First-principles data

Formula, Space group, System, Theory, Remark, Result
Li2Y2USe6, C2/m, -, r²SCAN+rVV10, -, nearest-neighbour bond length d(U–Se) 2.81 Å; nearest-neighbour bond length d(Li–Se) 2.82 Å; nearest-neighbour bond length d(Y–Se) 2.84 Å
Pb2CrO4, "I4/mmm, no. 139", -, PBEsol, -, volume per atom 13.1 Å³ per atom
Th2AgZnSi2, "P-6m2, no. 187", -, r²SCAN+rVV10, -, crystal density 8.89 g/cm³; signed distance to the hull of all other phases (positive above) 14 meV per atom; E_coh 5.09 eV per atom; Fermi-level density of states 0.43 per eV per atom
C30H22N6, "P-1, no. 2", -, r²SCAN+rVV10, -, average C Bader charge 0.19 e; average H Bader charge 0.11 e; average N Bader charge -1.35 e
SnBrCl, "Pnma, no. 62", carbon at an interstitial site, the study of a defect in DD-RSH-CAM (with r²SCAN+rVV10's lattice and size correction), -, DD-RSH-CAM donor ionization energy 2.21 eV; EA − E_VBM of the defect (DD-RSH-CAM) 1.98 eV; DD-RSH-CAM depth of the defect's deepest level from the nearer band edge 1.95 eV
"a-Hf–O–N (36.9 at.% Hf, 41.6 at.% O and 21.5 at.% N)", -, -, r²SCAN with HSE06's shift, a learned potential made the glass, calculated Tauc gap energy ET 3.55 eV; refractive index (633 nm) 2.385
CaCd2ZnSe4, "R3m, no. 160", at 1 GPa, PET-MAD-S 1.6 (machine-learned potential), -, volume per atom 28.2 Å³ per atom
Y5AgSe8, F-43m, -, r²SCAN+rVV10, -, bulk elastic modulus 58 GPa
Bi3GaS3Te3, "Pm, no. 6", +1.2% biaxial strain in the (001) plane, rev-vdW-DF2, -, volume per atom 29.8 Å³ per atom
P63/mmc GaS(0001) on Imma Zn2SnO4(101) [spinel (111)], -, -, r²SCAN+rVV10, -, interfacial work of separation 0.598 J m⁻²; d_min (film–substrate) 2.23 Å; interface dipole barrier -0.641 eV
K2NaCrCl6, "Fm-3m, no. 225", -, r²SCAN+U+rVV10 shifted to the HSE06 gap, -, optical absorption edge at 10 μm⁻¹ (direct transitions only) 4.59 eV; direct optical absorption coefficient α at λ = 589 nm 0.00 per μm; limiting efficiency of a 0.5-micrometre-thick solar cell based on the direct absorption spectrum 0.0 %
Ca6Ag16N, "Im-3m, no. 229", -, r2SCAN, -, mean Bader basin volume V_Bader of Ca 14.8 Å³; mean Bader basin volume V_Bader of Ag 22.3 Å³; mean Bader basin volume V_Bader of N 23.0 Å³
LaNiRhSi2, I-4m2, -, r2SCAN, -, CIELAB lightness 71; CIELAB red-green coordinate a* 0.00; CIE 1976 b* coordinate -1; CIELAB chroma C* 1
CaAg3Ga2, "Cmmm, no. 65", -, r2SCAN, -, average Ca Bader charge 1.43 e; average Ag Bader charge -0.44 e; average Ga Bader charge -0.06 e
BaGdZn3GaO7, "P6_3mc, no. 186", -, r2SCAN, -, net magnetization 0.54 μB/atom
TiPtAl, "P6_3/mmc, no. 194", -, PBEsol, -, volume per atom 15.0 Å³ per atom